Computed values

## RbCu3Se2 (P-3m1, No. 164), element: Cu
PET-OMAD, harmonic (on a structure that the potential relaxed and DFT didn't) results
lowest Γ-point optical phonon frequency from a machine-learned potential (negative if imaginary): 49 1/cm
highest Γ-point phonon frequency without LO-TO splitting (machine-learning potential): 340 1/cm
phonon ω_min over cell-doubling q (ML potential, < 0 if imaginary): 24 1/cm
most negative phonon frequency (MLIP, 0 if no imaginary modes): 0 1/cm
phonon ω_max (MLIP): 342 1/cm
average phonon frequency from a machine-learning interatomic potential: 127 1/cm

## GaBrCl2 (C2/m, No. 12)
PET-MAD, harmonic (on a structure that the potential relaxed and DFT didn't) results
lowest Γ-point optical phonon frequency from a machine-learned potential (negative if imaginary): 20 1/cm
highest Γ-point phonon frequency without LO-TO splitting (machine-learning potential): 434 1/cm
phonon ω_min over cell-doubling q (ML potential, < 0 if imaginary): 6 1/cm
most negative phonon frequency (MLIP, 0 if no imaginary modes): 0 1/cm
phonon ω_max (MLIP): 452 1/cm
average phonon frequency from a machine-learning interatomic potential: 152 1/cm

## KPt2Te2 (R-3m, No. 166), element: Te
a learned potential, harmonic, on a structure that the potential relaxed and DFT didn't results
lowest Γ-point optical phonon frequency from a machine-learned potential (negative if imaginary): 92 1/cm
highest Γ-point phonon frequency without LO-TO splitting (machine-learning potential): 187 1/cm
phonon ω_min over cell-doubling q (ML potential, < 0 if imaginary): 22 1/cm
most negative phonon frequency (MLIP, 0 if no imaginary modes): 0 1/cm
phonon ω_max (MLIP): 189 1/cm
average phonon frequency from a machine-learning interatomic potential: 124 1/cm

## NaCuS (Cmcm, No. 63), element: Cu
PET-OMAD, harmonic (on a structure that the potential relaxed and DFT didn't) results
lowest Γ-point optical phonon frequency from a machine-learned potential (negative if imaginary): 83 1/cm
highest Γ-point phonon frequency without LO-TO splitting (machine-learning potential): 423 1/cm
phonon ω_min over cell-doubling q (ML potential, < 0 if imaginary): 31 1/cm
most negative phonon frequency (MLIP, 0 if no imaginary modes): 0 1/cm
phonon ω_max (MLIP): 430 1/cm
average phonon frequency from a machine-learning interatomic potential: 174 1/cm

## NaAuTe (P6_3/mmc, No. 194), element: Na
PET-MAD, harmonic (on a structure that the potential relaxed and DFT didn't) results
lowest Γ-point optical phonon frequency from a machine-learned potential (negative if imaginary): 22 1/cm
highest Γ-point phonon frequency without LO-TO splitting (machine-learning potential): 142 1/cm
phonon ω_min over cell-doubling q (ML potential, < 0 if imaginary): 15 1/cm
most negative phonon frequency (MLIP, 0 if no imaginary modes): 0 1/cm
phonon ω_max (MLIP): 172 1/cm
average phonon frequency from a machine-learning interatomic potential: 85 1/cm

## Ti2Ge2SbTe (P4mm)
a learned potential, harmonic, on a structure that the potential relaxed and DFT didn't results
lowest Γ-point optical phonon frequency from a machine-learned potential (negative if imaginary): 95 1/cm
highest Γ-point phonon frequency without LO-TO splitting (machine-learning potential): 270 1/cm
phonon ω_min over cell-doubling q (ML potential, < 0 if imaginary): 55 1/cm
most negative phonon frequency (MLIP, 0 if no imaginary modes): 0 1/cm
phonon ω_max (MLIP): 278 1/cm
average phonon frequency from a machine-learning interatomic potential: 173 1/cm

## Ir2BeSi (Fm-3m, No. 225)
a learned potential, harmonic, on a structure that the potential relaxed and DFT didn't results
lowest Γ-point optical phonon frequency from a machine-learned potential (negative if imaginary): 176 1/cm
highest Γ-point phonon frequency without LO-TO splitting (machine-learning potential): 381 1/cm
phonon ω_min over cell-doubling q (ML potential, < 0 if imaginary): 82 1/cm
most negative phonon frequency (MLIP, 0 if no imaginary modes): 0 1/cm
phonon ω_max (MLIP): 521 1/cm
average phonon frequency from a machine-learning interatomic potential: 249 1/cm

## LaMgAg (P-6m2)
a learned potential, harmonic, on a structure that the potential relaxed and DFT didn't results
lowest Γ-point optical phonon frequency from a machine-learned potential (negative if imaginary): 79 1/cm
highest Γ-point phonon frequency without LO-TO splitting (machine-learning potential): 224 1/cm
phonon ω_min over cell-doubling q (ML potential, < 0 if imaginary): -21 1/cm
most negative phonon frequency (MLIP, 0 if no imaginary modes): -21 1/cm
phonon ω_max (MLIP): 232 1/cm